Computed values

1. Hg2Cd3STe4 (space group Imm2, #44): HSE06 calculated smallest direct gap 0.662 eV, hole mass (harmonic mean over directions) 0.152 m_e
2. Mg2SiO4 (space group Cmc2_1, #36): r2SCAN vibrational free energy (50 K) 85 meV/atom, vibrational free energy (100 K) 85 meV/atom, vibrational free energy (200 K) 81 meV/atom, vibrational free energy (298 K) 71 meV/atom, vibrational free energy (600 K) 9 meV/atom, vibrational free energy (1000 K) -127 meV/atom
3. CrGeRuO6 (space group P4_2nm, #102): r2SCAN+U shifted to the HSE06 gap calculated onset above band gap 0.02 eV, onset of direct absorption at 10 per μm 1.71 eV, direct absorption at 589 nm 11 per μm, efficiency of an ideal solar cell 0.5 μm thick by direct absorption 32.3 %
4. PtPdGeSi (space group Pmn21): WC density of states within about 0.2 eV of the Fermi level 0.266 states/eV per atom
5. BiMgBa2Sb (space group Cmc2_1, #36), Sb vacancy (V_Sb): r2SCAN+rVV10 with HSE06 band edges (remark: further charges may be stable) zero phonon line (electron capture at charge +2) 0.64 eV, relaxation energy (electron capture at charge +2) 0.21 eV, mean phonon energy (electron capture at charge +2) 15 meV, lower bound on the Huang Rhys factor (electron capture at charge +2) 14.3, classical barrier to nonradiative capture (electron capture at charge +2) 0.22 eV, emission peak if radiative (electron capture at charge +2) 0.43 eV
6. interface of InAlAs (93.75% In) with AlAsSb (75% Sb) on InAs(001): HSE06 + spin-orbit coupling electron barrier from the first layer into the second 1.144 eV, hole barrier from the first layer into the second -0.126 eV, calculated first layer's gap 0.394 eV, calculated second layer's gap 1.412 eV
7. ErMg(110)/SrCaGe(001) stack: r2SCAN+rVV10 with HSE06 band edges (remark: this method failed a lab check: a barrier's change between two metals on one substrate; 4f levels left out) electron barrier 0.23 eV, hole barrier 0.63 eV
8. Ag3PSe4 (space group P-43m): MS2 energy of formation 0.0 eV per atom